Formula & Symmetry & System & Method & Result & measured \\
\hline
TaTeSe & R3m & - & optB86b-vdW & barrier to sliding 2.22 meV/Å²; barrier to sliding, at the harder gap if there are two 2.22 meV/Å² & - \\
ZnPtSc$_{2}$ & Fm$\bar{3}$m & - & r2SCAN & phonon-limited resistivity at 300 K 29 μΩ cm & - \\
CoReB & Pnma & - & r2SCAN & density 14.49 g/cm³; energy above competing phases 27 meV/atom; cohesive energy 6.37 eV/atom; states at Fermi level 0.62 per eV per atom & - \\
IrO$_{2}$Cl & Cmcm & - & r2SCAN & least plasma energy over polarisations 0.78 eV; share of sunlight that a flat surface absorbs 56 %; transmittance of daylight through a film 20 nm thick 52 % & - \\
TaVB4 & Immm & - & PBE & density 8.84 g/cm³; cohesive energy 7.11 eV/atom; states at Fermi level 0.42 per eV per atom & - \\
Ni$_{2}$P$_{3}$S & P$\bar{1}$ & - & r2SCAN & magnetic moment 0.0 μB per atom & - \\
Ge2NBr & Pmn21 & sheet, 2 layers & LDA & cleavage energy 0.2 J/m² & - \\
V$_{2}$TiCN$_{2}$ & P$\bar{6}$m2 & - & PBEsol & volume 9 Å³ per atom & - \\
zinc carbodiimide & P4$_{2}$/mmc & - & HSE06 & calculated least direct gap 4.17 eV; density 3.32 g/cm³; energy above competing phases 48 meV/atom & - \\
Bi$_{2}$Te & P$\bar{3}$m1 & - & r2SCAN+D4 & formation energy 0.0 eV per atom & - \\
Mo$_{3}$Nb & Cmmm & - & PET-OMAD-S (machine-learned potential) & volume 16 Å³ per atom & - \\
farringtonite tribasic magnesium phosphate & P2$_{1}$/c & - & r2SCAN & density 2.76 g/cm³; energy above competing phases -52 meV/atom; cohesive energy 5.52 eV/atom & density 2.74 g/cm³ (monoclinic) \\
SrZnOS & P63mc & - & r2SCAN with spin-orbit coupling & Rashba coefficient of the conduction edge in r2SCAN 0.02 eV Å; valley splitting of the valence edge in r2SCAN 0.000 meV & - \\
BiSb$_{3}$Se$_{4}$Te$_{2}$ & Pm & two-dimensional structure, N = 2 layers & PET-OMAD-S+D3(BJ) (machine-learned potential) & cleavage energy 0.7 J/m² & - \\
tetragonal lead titanium oxide & P4mm & - & G0W0@r2SCAN (with r2SCAN's spin-orbit coupling added) & calculated least direct gap by G0W0 with spin-orbit coupling 3.89 eV; calculated excess of the least direct gap over the band gap by G0W0 with spin-orbit coupling 0.58 eV & - \\
GaIn$_{3}$S$_{4}$ & Cm & two-dimensional structure, 1-layer & SevenNet-l3i5+D3(BJ) (machine-learned potential) & cleavage energy 0.3 J/m² & - \\
CoFeO3 & R3c & - & r2SCAN & largest altermagnetic splitting 0.17 eV; lead of the best altermagnetic order over the best other 70.4 meV per magnetic atom & - \\
Al$_{3}$ScN$_{4}$ & P3m1 & at the lattice parameters of GaAl$_{3}$N$_{4}$ & PBE & calculated smallest direct gap 3.034 eV & - \\
cubic boron monoarsenide & F$\bar{4}$3m & +3% (001) biaxial strain, out-of-plane dimension fixed & revPBE & electron effective mass 0.31 electron masses & - \\
orthorhombic germanium(II) sulfide & Pnma & two-dimensional structure, N = 2 layers & rev-vdW-DF2 & cleavage energy 0.5 J/m² & - \\
Pt$_{3}$Pa & Pm$\bar{3}$m & - & r2SCAN & formation energy -0.9 eV per atom & - \\
HoCsS$_{2}$ & I4/mcm & - & r2SCAN+rVV10 & volume 32 Å³ per atom & - \\
Fe3VO6 & C2/m & - & r2SCAN+U & volume 11 Å³ per atom & - \\
FeLu$_{3}$O$_{6}$ & Amm2 & - & r2SCAN & density 9.18 g/cm³; energy above competing phases 26 meV/atom; cohesive energy 6.76 eV/atom & - \\